Calculated properties

1. LaNiAs2 [P4/nmm]: r²SCAN orbital-resolved DOS at EF for La 5d (eV⁻¹ per La atom) 0.66, orbital-resolved DOS at EF for La 4f (eV⁻¹ per La atom) 0.12, orbital-resolved DOS at EF for Ni 3d (eV⁻¹ per Ni atom) 1.36, orbital-resolved DOS at EF for As 4s (eV⁻¹ per As atom) 0.030, orbital-resolved DOS at EF for As 4p (eV⁻¹ per As atom) 0.49
2. hexagonal lanthanum oxide, +0.75% uniaxial strain parallel to [1-100]: r²SCAN lowest optical phonon frequency at Γ (imaginary shown as negative) 101.9 cm^-1, average ε∞ 4.452, directionally averaged long-wavelength refractive index 2.110 [experiment: unstrained La2O3 (P-3m1): electronic permittivity = 4 (refractive index squared), refractive index = 2.03 (at 589 nm, only one index listed)]
3. Cd4OS3 [Pmn21], F on S's site, site 4b at 0.25 0.33 0.11, in the growth that favours it most: r2SCAN with HSE06 band edges defect formation energy E^f for a mid-gap Fermi level -0.16 eV
4. Na3LiMg4Al2(PO4)6 [C2]: r²SCAN atomic volume 9.8 Å³/atom
5. Ti3Pt2PdZn2Al [Amm2]: mBEEF density of states within about 0.2 eV of the Fermi energy 0.589 states/eV per atom
6. Ti2IrAuAl2 [P-6m2]: r²SCAN magnitude of the Ti spin magnetic moment with spin-orbit coupling 0.44 μ_B
7. Ca2ZnP2 [Cmc2_1]: r²SCAN mean energy of the longitudinal polar phonons 38 meV
8. Ir2InGa [P4/mmm]: MS-PBEl density of states within about 0.2 eV of the Fermi energy 0.308 states/eV per atom, Fermi velocity averaged over the Fermi surface 8.081 10⁵ m/s